DFT (r2SCAN) gives Sc5P2 [P-1] a shear modulus of 38.7 GPa, a Young's modulus of 99.0 GPa, a Poisson ratio of 0.28, a density of 3.34 g/cm³, a hydrostatic bulk modulus of 67.9 GPa and a universal anisotropy index of 1.8. r²SCAN+U predicts that CrF<sub>5</sub>Sr [C2/c] has a shear modulus of 26.7 GPa, a Young's modulus of 71.1 GPa, a Poisson ratio of 0.33, a density of 3.55 g/cm³, a hydrostatic bulk modulus of 69.1 GPa and a universal anisotropy index of 8.6. DFT (r2SCAN) predicts that N<sub>2</sub>NbV [P6<sub>3</sub>/mmc] has a shear modulus of 190 GPa and a Young's modulus of 468 GPa. r²SCAN+U gives O<sub>5</sub>V<sub>2</sub> [P2<sub>1</sub>/c] a shear modulus of 25 GPa and a Young's modulus of 59 GPa. r²SCAN+U predicts that Fe<sub>7</sub>O<sub>24</sub>P<sub>6</sub> [P-1] has a shear modulus of 57.1 GPa, a Young's modulus of 148 GPa, a Poisson ratio of 0.29, a density of 3.84 g/cm³, a hydrostatic bulk modulus of 116 GPa and a universal anisotropy index of 0.27. DFT (r2SCAN) predicts that CsErCdTe3 [Cmcm] has a shear modulus of 13 GPa and a Young's modulus of 32 GPa. DFT (r2SCAN) predicts that Ga<sub>2</sub>In<sub>5</sub>Sc<sub>4</sub> [P2/m] has a shear modulus of 37.4 GPa, a Young's modulus of 95.9 GPa, a Poisson ratio of 0.28, a density of 6.31 g/cm³, a hydrostatic bulk modulus of 72.5 GPa and a universal anisotropy index of 2.0. r²SCAN+rVV10 predicts that AgAlCdTe<sub>3</sub> [Cm] has a shear modulus of 15 GPa and a Young's modulus of 40 GPa. r²SCAN+U predicts that CsNO<sub>26</sub>SbTaW<sub>6</sub> [R3] has a shear modulus of 63 GPa and a Young's modulus of 160 GPa. DFT (r2SCAN) predicts that Al<sub>10</sub>Fe<sub>21</sub>Ta<sub>9</sub> [P4/m] has a shear modulus of 157 GPa and a Young's modulus of 385 GPa. DFT (r2SCAN) gives Ta4Mn5Al [P4/mmm] a shear modulus of 106 GPa, a Young's modulus of 267 GPa, a Poisson ratio of 0.26, a density of 11.8 g/cm³, a hydrostatic bulk modulus of 187 GPa and a universal anisotropy index of 0.08. DFT (r2SCAN) gives Ga<sub>4</sub>Pt<sub>6</sub>Y [P-6m2] a shear modulus of 46.3 GPa, a Young's modulus of 128 GPa, a Poisson ratio of 0.38, a density of 14.2 g/cm³, a hydrostatic bulk modulus of 182 GPa and a universal anisotropy index of 0.09. DFT (r2SCAN) predicts that inverse spinel Ga<sub>2</sub>MgO<sub>4</sub> [Imma] has a shear modulus of 101 GPa, a Young's modulus of 259 GPa, a Poisson ratio of 0.28, a density of 5.35 g/cm³, a hydrostatic bulk modulus of 197 GPa and a universal anisotropy index of 0.47. Experimentally, Ga2MgO4 (spinel, Fd-3m) has a density of 5.298 g/cm³ (X-ray density) and a bulk modulus of 192 GPa (single crystal, 298 K, calculated from measured stiffnesses). DFT (r2SCAN) predicts that NiIr7 [Fm-3m] has a shear modulus of 207 GPa, a Young's modulus of 519 GPa, a Poisson ratio of 0.25, a density of 20.9 g/cm³, a hydrostatic bulk modulus of 351 GPa and a universal anisotropy index of 0.22. DFT (r2SCAN) predicts that HfN<sub>2</sub>Sr [P4/nmm] has a shear modulus of 47.4 GPa, a Young's modulus of 126 GPa, a Poisson ratio of 0.33, a density of 7.33 g/cm³, a hydrostatic bulk modulus of 121 GPa and a universal anisotropy index of 2.5. DFT (r2SCAN) gives Sr2IrPtGa4 [Amm2] a shear modulus of 30.3 GPa, a Young's modulus of 78.7 GPa, a Poisson ratio of 0.30, a density of 8.09 g/cm³, a hydrostatic bulk modulus of 62.6 GPa and a universal anisotropy index of 1.1. DFT (r2SCAN) gives Y4PtAsSe2 [P2/m] a shear modulus of 38.6 GPa, a Young's modulus of 98.9 GPa, a Poisson ratio of 0.28, a density of 6.63 g/cm³, a hydrostatic bulk modulus of 75.6 GPa and a universal anisotropy index of 0.76. DFT (r2SCAN) gives AgPdP2O7 [C2] a shear modulus of 41.6 GPa, a Young's modulus of 111 GPa, a Poisson ratio of 0.34, a density of 4.86 g/cm³, a hydrostatic bulk modulus of 111 GPa and a universal anisotropy index of 1.9. DFT (r2SCAN) gives AlS<sub>5</sub>ScSr<sub>2</sub> [Cmc2<sub>1</sub>] a shear modulus of 29.7 GPa, a Young's modulus of 74.7 GPa, a Poisson ratio of 0.26, a density of 3.28 g/cm³, a hydrostatic bulk modulus of 50.9 GPa and a universal anisotropy index of 0.75. r²SCAN+rVV10 gives Tl9GdTe6 [I4/m] a shear modulus of 16.0 GPa, a Young's modulus of 40.8 GPa, a Poisson ratio of 0.28, a density of 8.83 g/cm³, a hydrostatic bulk modulus of 30.3 GPa and a universal anisotropy index of 0.07. DFT (r2SCAN) predicts that AuY<sub>2</sub>Zn<sub>7</sub> [P-4m2] has a shear modulus of 23.5 GPa, a Young's modulus of 64.8 GPa, a Poisson ratio of 0.38, a density of 7.67 g/cm³, a hydrostatic bulk modulus of 89.0 GPa and a universal anisotropy index of 2.1. r²SCAN+rVV10 predicts that LaYTe3 [Pnma] has a shear modulus of 26.5 GPa, a Young's modulus of 68.6 GPa, a Poisson ratio of 0.29, a density of 6.28 g/cm³, a hydrostatic bulk modulus of 54.4 GPa and a universal anisotropy index of 0.47. r²SCAN+rVV10 predicts that Sc2SnS4 [C2/m] has a shear modulus of 35 GPa and a Young's modulus of 87 GPa. r²SCAN+U predicts that HfMn<sub>2</sub>O<sub>8</sub>Ta [Cmmm] has a shear modulus of 98.9 GPa, a Young's modulus of 255 GPa, a Poisson ratio of 0.29, a density of 7.49 g/cm³, a hydrostatic bulk modulus of 197 GPa and a universal anisotropy index of 1.8. r²SCAN+U predicts that CaMg<sub>6</sub>MnO<sub>8</sub> [P4/mmm] has a shear modulus of 110 GPa, a Young's modulus of 266 GPa, a Poisson ratio of 0.21, a density of 3.75 g/cm³, a hydrostatic bulk modulus of 153 GPa and a universal anisotropy index of 0.10. DFT (r2SCAN) gives V5ReH3 [Cm] a shear modulus of 88 GPa and a Young's modulus of 233 GPa. r²SCAN+rVV10 gives C<sub>8</sub>H<sub>22</sub>Br<sub>2</sub>Si<sub>3</sub> [C2/c] a shear modulus of 4.5 GPa, a Young's modulus of 11.5 GPa, a Poisson ratio of 0.28, a density of 1.61 g/cm³, a hydrostatic bulk modulus of 8.7 GPa and a universal anisotropy index of 1.4. r²SCAN+U gives F<sub>6</sub>MnNi<sub>2</sub> [P-31m] a shear modulus of 39.0 GPa, a Young's modulus of 104 GPa, a Poisson ratio of 0.33, a density of 4.53 g/cm³, a hydrostatic bulk modulus of 100 GPa and a universal anisotropy index of 0.56. DFT (r2SCAN) gives C<sub>2</sub>FeMn<sub>4</sub> [C2] a shear modulus of 81.8 GPa, a Young's modulus of 203 GPa, a Poisson ratio of 0.24, a density of 6.97 g/cm³, a hydrostatic bulk modulus of 129 GPa and a universal anisotropy index of 1.4. r²SCAN+rVV10 gives C<sub>22</sub>H<sub>22</sub>CoN<sub>8</sub>O<sub>6</sub>S<sub>2</sub> [P-1] a shear modulus of 7.0 GPa, a Young's modulus of 17.9 GPa, a Poisson ratio of 0.28, a density of 1.66 g/cm³, a hydrostatic bulk modulus of 11.5 GPa and a universal anisotropy index of 3.2. r²SCAN+U predicts that F<sub>5</sub>Fe<sub>3</sub>O<sub>2</sub> [P2<sub>1</sub>/c] has a shear modulus of 38 GPa and a Young's modulus of 99 GPa. DFT (PBEsol) gives NRuSr [P4<sub>2</sub>/mmc] a shear modulus of 56 GPa and a Young's modulus of 143 GPa.